First-principles data

Formula, Symmetry, Method, Result
CrNi6Sb, P4/mmm, DFT (PBEsol), total magnetization 2.35 μB per formula unit
Sc3GeN2, P63/mmc, r²SCAN+rVV10, total spin moment 0.00 μB per formula unit